First-principles data

Crystal; Space group; Method; Lower wavelength bound of a waveguide's anomalous-dispersion regime [nm]
Li3B3Te2O12; #230; MPB, on r²SCAN with the gap of HSE06; 588